DFT results

compound & symmetry & theory & result \\
\hline
S4N2 & P42nm & r²SCAN+rVV10 & electron density of states mass 1.7 m_e; effective density of conduction states at 300 K 5.4e+19 per cm³; distance to the next conduction band 0.31 eV; hole mass 11 m_e; hole density of states mass 13 m_e; effective density of valence states at 300 K 1.2e+21 per cm³ \\
C₂₈H₂₄N₂O₄S₂ & P-1 & r²SCAN+rVV10 & electron density of states mass 6.5 m_e; effective density of conduction states at 300 K 4.1e+20 per cm³; distance to the next conduction band 0.53 eV; hole mass 3.2 m_e; hole density of states mass 8.1 m_e; effective density of valence states at 300 K 5.7e+20 per cm³ \\
FeO₆TaZn₂ & P2₁/m & r²SCAN+U & electron density of states mass 13 m_e; effective density of conduction states at 300 K 1.2e+21 per cm³; distance to the next conduction band of its spin 0.00 eV; hole mass 4.1 m_e; hole density of states mass 8.6 m_e; effective density of valence states at 300 K 6.4e+20 per cm³ \\
AmAu₂O₁₆S₄ & C2/m & DFT (r2SCAN) & electron density of states mass 13 m_e; effective density of conduction states at 300 K 1.1e+21 per cm³; distance to the next conduction band of its spin 0.20 eV; distance to the conduction bottom of the other spin 0.23 eV; hole mass 3.9 m_e; hole density of states mass 4.8 m_e \\
BaHfSeS2 & P4/mmm & r²SCAN+rVV10 & electron density of states mass 0.72 m_e; effective density of conduction states at 300 K 1.5e+19 per cm³; distance to the next conduction band 0.00 eV; hole mass 0.82 m_e; hole density of states mass 1.6 m_e; effective density of valence states at 300 K 5.2e+19 per cm³ \\
ThCr2Si2-type Co₂RbSe₂ & - & DFT (r2SCAN) & electron density of states mass 8.2 m_e; effective density of conduction states at 300 K 5.9e+20 per cm³; distance to the next conduction band of its spin 0.00 eV; hole mass 0.90 m_e; hole density of states mass 1.3 m_e; effective density of valence states at 300 K 3.7e+19 per cm³ \\
F₈Mg₂NiSr & Cmmm & r²SCAN+U & electron density of states mass 28 m_e; effective density of conduction states at 300 K 3.6e+21 per cm³; distance to the next conduction band of its spin 0.18 eV; hole mass 23 m_e; hole density of states mass 15 m_e; effective density of valence states at 300 K 1.5e+21 per cm³ \\
Br₆GeIn₂Sn & P4mm & r²SCAN+rVV10 & electron density of states mass 0.63 m_e; effective density of conduction states at 300 K 1.3e+19 per cm³; distance to the next conduction band 0.00 eV; hole mass 0.12 m_e; hole density of states mass 0.11 m_e; effective density of valence states at 300 K 9.2e+17 per cm³ \\
I₆PdTc & C2/m & r²SCAN+rVV10 & electron density of states mass 2.9 m_e; effective density of conduction states at 300 K 1.3e+20 per cm³; distance to the next conduction band of its spin 0.06 eV; hole mass 1.5 m_e; hole density of states mass 3.4 m_e; effective density of valence states at 300 K 1.6e+20 per cm³ \\
C₇H₁₀Al₃FNO₁₂P₃ & P-1 & r²SCAN+rVV10 & electron density of states mass 16 m_e; effective density of conduction states at 300 K 1.6e+21 per cm³; distance to the next conduction band 0.15 eV; hole density of states mass 18 m_e; effective density of valence states at 300 K 1.9e+21 per cm³; distance to the next valence band 0.00 eV \\
BCs₂HO₃ & Pnma & DFT (r2SCAN) & electron density of states mass 0.50 m_e; effective density of conduction states at 300 K 8.9e+18 per cm³; distance to the next conduction band 0.30 eV; hole mass 4.8 m_e; hole density of states mass 6.3 m_e; effective density of valence states at 300 K 4e+20 per cm³ \\
K2Pa2NpSe6 & C2/m & r²SCAN+rVV10 & electron density of states mass 1.7 m_e; effective density of conduction states at 300 K 5.5e+19 per cm³; distance to the next conduction band of its spin 0.11 eV; hole mass 13 m_e; hole density of states mass 12 m_e; effective density of valence states at 300 K 1e+21 per cm³ \\
LaNaSe₄Sr₂ & P2/m & r²SCAN+rVV10 & electron density of states mass 0.72 m_e; effective density of conduction states at 300 K 1.5e+19 per cm³; distance to the next conduction band 1.37 eV; hole mass 1.3 m_e; hole density of states mass 2.2 m_e; effective density of valence states at 300 K 8.2e+19 per cm³ \\
AlCaLaO₄ & I4mm & DFT (r2SCAN) & electron density of states mass 0.69 m_e; effective density of conduction states at 300 K 1.4e+19 per cm³; distance to the next conduction band 1.67 eV; hole mass 1.5 m_e; hole density of states mass 3.6 m_e; effective density of valence states at 300 K 1.7e+20 per cm³ \\
I₆K₂Zr & R-3 & r²SCAN+rVV10 & electron density of states mass 6.0 m_e; effective density of conduction states at 300 K 3.7e+20 per cm³; distance to the next conduction band 0.00 eV; hole mass 0.98 m_e; hole density of states mass 1.1 m_e; effective density of valence states at 300 K 2.9e+19 per cm³ \\
Ag₃Al₂F₉ & R-3c & DFT (r2SCAN) & electron density of states mass 0.50 m_e; effective density of conduction states at 300 K 8.9e+18 per cm³; distance to the next conduction band 2.77 eV; hole mass 18 m_e; hole density of states mass 36 m_e; effective density of valence states at 300 K 5.4e+21 per cm³ \\